We ran PBE on Sn3 Y5 (#193) and found that its cell volume (Z = 2) is 459.0 Å³.

When Ca1 Mg1 (#166) is calculated with MEAM (force field), the unit cell volume (hexagonal axes, 6 atoms) is 191.6 Å³ and the volume per atom is 31.93 Å³.

When As1 F1 Mg1 Sr1 (#129) is calculated with r2SCAN+rVV10, the volume of the conventional unit cell (Z = 2) is 163.8 Å³.

When Cr3 Mo3 Si2 (#155) is calculated with CHGNet 0.3.0 (machine-learned potential), the unit cell volume (hexagonal axes, 24 atoms) is 321.0 Å³.

We ran PET-OMat-S+D3(BJ) (machine-learned potential) on As3 In7 N1 P3 (#160) and found that its unit cell volume (hexagonal axes, Z = 3) is 1064 Å³.

We ran PET-OMat-S (machine-learned potential) on TiNbSi (P4/nmm) and found that its conventional cell volume (Z = 2) is 100.5 Å³.

When Ni1 Rh1 Ru2 (#156) is calculated with PBE, the cell volume V is 53.03 Å³ and the number of formula units Z is 1.

When Cu2 Ga3 La1 (#191) is calculated with LAK, the unit cell volume (6 atoms) is 109.1 Å³ and the volume per atom is 18.18 Å³.

We ran PBEsol on ordered PbTe0.75S0.25 (#221) and found that its cell volume V is 252.5 Å³ and its number of atoms in the cell is 8.

When Au1 In1 Li2 (#216) is calculated with PBEsol, the unit cell volume (Z = 4) is 266.2 Å³.

We ran r2SCAN on Al4 Ge2 Pd1 Y1 (#166) and found that its volume of the unit cell (hexagonal axes, Z = 3) is 465.6 Å³.

We ran PBEsol on Al2 Ta1 Ti1 (#65) and found that its volume of the conventional unit cell (Z = 2) is 128.3 Å³.

We ran PET-OMat-S (machine-learned potential) on Ba1 Mg2 Pb2 (#129) and found that its cell volume V is 313.6 Å³ and its number of formula units Z is 2.

When Ru2TaGe (C2/m) is calculated with r2SCAN, the conventional cell volume (16 atoms) is 235.2 Å³.

When Mo1 S8 Ti1 Zr2 (#10) is calculated with rev-vdW-DF2, the unit-cell volume (12 atoms) is 239.9 Å³.

When Cs1 Pb5 Rh2 Tl1 (#65) is calculated with PBE, the cell volume V is 1126 Å³, the number of formula units Z is 4 and the volume per atom is 31.29 Å³.